- Au₂HfTe₃ (space group #12): r2SCAN+rVV10 stiffness coefficient c46 1.1 GPa
- BaSrPdGa (space group #160): r2SCAN+rVV10 stiffness coefficient c11 38.9 GPa, stiffness coefficient c12 32.8 GPa, stiffness coefficient c13 10.0 GPa, stiffness coefficient c33 20.1 GPa, stiffness coefficient c44 3.8 GPa, stiffness coefficient c14 1.9 GPa
- LaY₂Sb₃ (space group #71): r2SCAN+rVV10 stiffness coefficient c44 24.3 GPa, stiffness coefficient c55 67.1 GPa, stiffness coefficient c66 25.1 GPa
- NiInGaF6 (space group P312): r2SCAN+U and HSE06 stiffness coefficient c11 85.5 GPa, stiffness coefficient c12 44.9 GPa, stiffness coefficient c13 27.5 GPa, stiffness coefficient c33 47.0 GPa, stiffness coefficient c44 10.2 GPa, stiffness coefficient c15 3.6 GPa
- La₅AuSi₂ (space group #140): r²SCAN stiffness coefficient c11 93.5 GPa, stiffness coefficient c12 41.6 GPa, stiffness coefficient c13 38.3 GPa, stiffness coefficient c33 53.2 GPa, stiffness coefficient c44 14.1 GPa, stiffness coefficient c66 14.8 GPa
- Ag₄ZrS₄ (space group #121): r²SCAN stiffness coefficient c11 87.2 GPa, stiffness coefficient c12 42.2 GPa, stiffness coefficient c13 38.0 GPa, stiffness coefficient c33 44.8 GPa, stiffness coefficient c44 9.2 GPa, stiffness coefficient c66 29.1 GPa
- ZrNiPdAl₅ (space group #107): r²SCAN stiffness coefficient c11 240 GPa, stiffness coefficient c12 59.0 GPa, stiffness coefficient c13 85.3 GPa, stiffness coefficient c33 233 GPa, stiffness coefficient c44 97.0 GPa, stiffness coefficient c66 83.5 GPa
- metamunirite (NaVO₃): r²SCAN stiffness coefficient c11 71.2 GPa, stiffness coefficient c12 51.2 GPa, stiffness coefficient c13 13.2 GPa, stiffness coefficient c22 139 GPa, stiffness coefficient c23 15.9 GPa, stiffness coefficient c33 33.0 GPa